First-principles data

| Formula | Symmetry | Case | Method | Remark | Result |
|---|---|---|---|---|---|
| LaGaOS$_2$ | No. 29 | - | r2SCAN meta-GGA | signs depend on the cell's orientation | linear electrooptic coefficient r33 (electronic only) 1.04 pm/V; linear electrooptic coefficient r42 (electronic only) -0.63 pm/V; linear electrooptic coefficient r23 (electronic only) -0.62 pm/V; linear electrooptic coefficient r13 (electronic only) -0.25 pm/V; linear electrooptic coefficient r51 (electronic only) -0.24 pm/V |
| In$_4$Se | No. 87 | - | r2SCAN+rVV10 | - | theoretical band gap 0.00 eV |
| Mg3Ga4Al7 | C2/m | - | r2SCAN meta-GGA | - | mean Bader effective charge Q$_B$ of Mg 1.55 e; mean Bader effective charge Q$_B$ of Ga -2.19 e; mean Bader effective charge Q$_B$ of Al 0.59 e |
| LuAl$_3$C$_3$ | No. 194 | - | HSE06+SOC | - | electrical conductivity per relaxation time σ/τ of the undoped material at 600 K 0.0075 ×10¹⁸ per Ω m s; electrical conductivity per relaxation time σ/τ of the undoped material at 900 K 0.13 ×10¹⁸ per Ω m s |
| Ba$_2$Rh$_3$ | No. 64 | - | r2SCAN meta-GGA | - | small-sphere absorption in water over the 400–700 nm range 16 μm²/μm³; small-sphere absorption in water over the 700–1350 nm range 4.1 μm²/μm³ |
| V3Fe5Zn2 | I4/mmm | - | r2SCAN meta-GGA | - | density ρ 6.78 g/cm3; formation energy with respect to competing phases 243 meV per atom; crystal binding energy relative to isolated atoms 3.91 eV atom⁻¹; density of states at the Fermi energy 0.50 per eV per atom |
| Zr2SSeTe2 | P3m1 | -0.5% uniaxial strain along [11-20] | r2SCAN+D3(BJ)-ATM | - | theoretical band gap 0.00 eV |
| SrZn$_5$ | No. 191 | - | r2SCAN meta-GGA | - | wavenumber shift per unit pressure of the highest-lying mode 6.3 cm-1/GPa; mode Grüneisen parameter γ of the highest optical phonon 1.90; minimum Grüneisen coefficient of vibrational modes with wavenumbers of at least 50 cm-1 0.9; bulk modulus (K) 64 GPa |
| CaRu$_2$Ga$_2$C | No. 123 | - | r2SCAN meta-GGA | - | modulus of the ruthenium nuclear quadrupole coupling e²Qq/h 63.7 MHz; highest pure quadrupole resonance frequency of ruthenium 18.9 MHz; principal component of the electric field gradient at the gallium site -4.00 ×10²¹ V/m²; asymmetry parameter of the electric field gradient at Ga 0.00; modulus of the gallium nuclear quadrupole coupling e²Qq/h 16.5 MHz; highest pure quadrupole resonance frequency of gallium 8.27 MHz |
| SrYRu2Ge2 | P4mm | - | PET-OMAD-S (machine-learned potential) | - | Hill-averaged shear modulus G$_H$ 41.03 GPa; Young's modulus E in the Hill approximation 101.0 GPa; c$_{11}$ 155.0 GPa; c$_{12}$ 49.47 GPa; c$_{13}$ 39.90 GPa; c$_{33}$ 60.82 GPa |
| luzonite-type InGa3P4 | P-43m | interstitial P | r2SCAN with HSE06 band edges | - | no. of unpaired e⁻ (charge +3) 0.00; no. of unpaired e⁻ (charge +1) 0.00; no. of unpaired e⁻ (charge 0) 1; no. of unpaired e⁻ (charge -1) 0.00 |
| C$_{15}$H$_{10}$Cl$_2$O | No. 2 | carbon vacancy ($\mathrm{V_{C}}$), site 2i at 0.42 0.48 0.32 | HSE06 hybrid DFT | - | trap level E$_t$ − E$_v$ (+/0) 0.02 eV; trap depth E$_c$ − E$_t$ (+/0) 2.94 eV |
| GeSi$_7$C$_2$ | No. 160 | -3% biaxial strain in the (0001) plane | HSE06 hybrid DFT | - | volume per atom 15.6 A^3/atom |
| Ca7Sb3N2 | I4/mmm | - | r2SCAN+rVV10 | - | reflectance (λ = 450 nm) 29 %; reflectance (λ = 550 nm) 22 %; reflectance (λ = 633 nm) 18 %; reflectance (λ = 650 nm) 17 % |
| AgScSnTe$_3$ | No. 11 | - | HSE06 hybrid DFT | - | theoretical band gap 0.98 eV |
| Sn$_3$GeO$_8$ | No. 71 | on the lattice of V3GeO8 | r2SCAN meta-GGA | - | average nearest-neighbor distance 1.859 Å; Sn-site bond length averaged over the 6 nearest neighbours 1.953 Å |